DFT results

1. zinc blende ZnS, vacancy-mediated Al diffusion on the Zn sublattice, 1- charge state: CCSD(T) embedded in RPA+ (remark: this method missed its lab check) migration energy Em for 3D transport 1.48 eV
2. β-Si₃N₄, Snᵢ diffusion, neutral charge state: HSE06 (remark: this method missed its lab check) migration energy along the [0 0 1] direction 0.10 eV
3. corundum Al₂O₃, interstitial vanadium diffusion, 2+ charge state, unpaired electrons: 3: r2SCAN migration energy along [0 0 1] 3.46 eV, activation barrier for 3D migration (upper bound) 3.61 eV
4. GaAs, K migration by the interstitial mechanism, zinc-blende, charge +1: HSE06 migration energy Em for 3D transport 1.33 eV
5. polar orthorhombic HfO₂, Sᵢ diffusion, 2- charge state: HSE06 migration energy along [0 0 1] 1.15 eV
6. bulk 2H-WSe₂, Zrᵢ diffusion, 2+ charge state, unpaired electrons: 2: r2SCAN (remark: r2SCAN's barrier changed by -0.15 eV from the smaller supercell to the larger, so it may not be converged in the cell's size) migration barrier in the (0 0 1) plane 0.98 eV, activation barrier for 3D migration (upper bound) 3.76 eV
7. diamond-cubic Si, interstitial vanadium diffusion, neutral charge state, unpaired electrons: 1: RPA+ on HSE06's orbitals (remark: If the spin changes on the way, to 5 unpaired electrons, the barrier in r2SCAN could be as low as 1.18 eV; In HSE06 the form with 5 unpaired electrons is 0.09 eV lower, and its own barrier is 1.00 eV; If the spin changes on the way, to 3 unpaired electrons, the barrier in r2SCAN could be as low as 1.38 eV; If the spin changes on the way, to 3 unpaired electrons, the barrier in HSE06 could be as low as 1.12 eV) migration energy Em for 3D transport 1.77 eV
8. anatase TiO₂, vacancy-mediated La diffusion on the Ti sublattice, 5- charge state: RPA+ on r2SCAN's orbitals (remark: this method missed its lab check) migration energy along the [1 0 0] direction 2.15 eV